First-principles data

compound, space group, functional, result
PuNp4S10, I4/m, r2SCAN meta-GGA, mean electron effective mass 7.00 electron masses
NiVSb, P63/mmc, r2SCAN meta-GGA, bulk modulus 133 GPa